| Crystal | Symmetry | Method | Result |
|---|---|---|---|
| LiCaSn | P-6m2 | DFT (r2SCAN) | energy above hull (E_hull) 0.0 meV per atom; cohesive energy Ec 2.95 eV atom⁻¹; DOS at EF 0.34 per eV per atom; unrenormalized Sommerfeld coefficient γ0 2.40 mJ/(mol K²); theoretical density 3.67 g cm⁻³; E_form (SOC) -0.643 eV atom⁻¹ |
| orthorhombic Bi3Ho5 | Pnma, no. 62 | r²SCAN+rVV10 | energy above hull (E_hull) 0.0 meV per atom; DOS at EF 0.66 per eV per atom; unrenormalized Sommerfeld coefficient γ0 12.40 mJ/(mol K²); theoretical density 10.63 g cm⁻³; net magnetic moment excluding 4f moments 0.19 μB per formula unit; E_form (SOC) -0.825 eV atom⁻¹ |
| monoclinic Co2MgLa8 | C2/m, no. 12 | DFT (r2SCAN) | energy above hull (E_hull) 84 meV per atom; cohesive energy Ec 3.85 eV atom⁻¹; DOS at EF 0.95 per eV per atom; unrenormalized Sommerfeld coefficient γ0 24.8 mJ/(mol K²); theoretical density 5.95 g cm⁻³ |
| trigonal Yb3H8 | P-31m, no. 162 | DFT (r2SCAN) | energy above hull (E_hull) 22 meV per atom; cohesive energy Ec 2.87 eV atom⁻¹; DOS at EF 1.04 per eV per atom; unrenormalized Sommerfeld coefficient γ0 27.1 mJ/(mol K²); theoretical density 8.51 g cm⁻³; E_form (SOC) -0.644 eV atom⁻¹ |